Formula	Symmetry	Theory	Result
SnZnO₂	I4₁/amd, tetragonal	PBEsol	unit cell volume (16 atoms) 210.3 Å³; volume per atom 13.15 Å³
ordered InP₀.₄As₀.₆	Imm2, orthorhombic	GFN1-xTB (tight binding)	unit cell volume 548.2 Å³; number of atoms in the cell 20; volume per atom 27.41 Å³
Ba₂Ni₂Cu	Cm, monoclinic	r2SCAN	unit cell volume 282.7 Å³; number of formula units Z 2
ordered Si₀.₅Ge₀.₂₅Sn₀.₂₅	Fmm2, orthorhombic	GFN1-xTB (tight binding)	unit cell volume 415.0 Å³; number of atoms in the cell 16; volume per atom 25.94 Å³